Compound, Symmetry, Theory, Remark, Result
LiSiBO4, I-4, DFT-HSE06, -, ε_inf 2.57; n 1.60; refractive index anisotropy (Δn) 0.008; below-bandgap Fresnel reflectance 0.054; optical polarizability 5.39 Å³ per formula unit
KCaBr3, Pnma, DFT-HSE06, -, ε_inf 2.83; n 1.68; refractive index anisotropy (Δn) 0.009; below-bandgap Fresnel reflectance 0.065; optical polarizability 14.7 Å³ per formula unit
TlAlCl4, Pnma, r²SCAN and r²SCAN+rVV10, has imaginary modes, ε_inf 2.99; n 1.73; refractive index anisotropy (Δn) 0.052; below-bandgap Fresnel reflectance 0.071; optical polarizability 16.1 Å³ per formula unit; maximum polar-mode LO frequency ωLO 530 cm^-1
Cu2CdO4, I41/amd, DFT-r2SCAN, -, ε_inf 6.71; ionic part of the relative permittivity 7.84; n 2.59; refractive index anisotropy (Δn) 0.780; below-bandgap Fresnel reflectance 0.196; optical polarizability 13.4 Å³ per formula unit
NbLi2O3, C2/m, DFT-r2SCAN, -, ε_inf 5.14; ionic part of the relative permittivity 16.3; n 2.27; refractive index anisotropy (Δn) 0.737; below-bandgap Fresnel reflectance 0.150; optical polarizability 7.92 Å³ per formula unit
TiPrNaO4, P4/nmm, DFT-r2SCAN, -, ε_inf 4.19; ionic part of the relative permittivity 18.3; n 2.05; refractive index anisotropy (Δn) 0.100; below-bandgap Fresnel reflectance 0.118; optical polarizability 11.2 Å³ per formula unit
monoclinic cesium hydrogen sulfate, -, DFT-HSE06, -, ε_inf 2.23; n 1.49; refractive index anisotropy (Δn) 0.033; below-bandgap Fresnel reflectance 0.039; optical polarizability 7.99 Å³ per formula unit
Cu2BaP2S6, P-1, DFT-HSE06, -, ε_inf 5.08; n 2.25; refractive index anisotropy (Δn) 0.296; below-bandgap Fresnel reflectance 0.149; optical polarizability 35.4 Å³ per formula unit